First-principles data

* BaCa₂Te₃ [P-3m1]: r²SCAN and r²SCAN+rVV10 static dielectric constant κ 11.4